{"formula": "Rb2CdZn2S4", "sg": "C2/m", "xc": "r²SCAN", "unit cell volume (18 atoms) [Å³]": 440.0}
{"formula": "Sr2Ir3Ga", "sg": "R-3m, No. 166", "xc": "r²SCAN", "cell volume (hexagonal axes, Z = 3) [Å³]": 344.3}